Simulation summary

Calculations on the monoclinic Bi2In4S9(100)/tetragonal PrOCl(001) interface with r2SCAN+rVV10 with HSE06 band edges (remark: 4f levels left out) yield a band offset VBM(Bi2In4S9) − VBM(PrOCl) of 0.59 eV and a band offset CBM(Bi2In4S9) − CBM(PrOCl) of -3.00 eV.
Calculations on 3R-TaS2 (-3% uniaxial strain along [0001]) with r2SCAN+D3(BJ) yield a lowest zone-centre optic mode frequency (negative when imaginary) of 235.4 1/cm.
With r2SCAN with HSE06 band edges, we obtain for a Hg vacancy defect in CuHg2BS4 (space group No. 82) (site 2c at 0 0.5 0.25, in the growth that favours it most) a defect formation energy at mid-gap of 0.70 eV.
With PBEsol, we obtain for NaLaCu2I6 (space group R-3) (remark: without LO-TO splitting) a highest optical phonon frequency at Γ of 187 1/cm.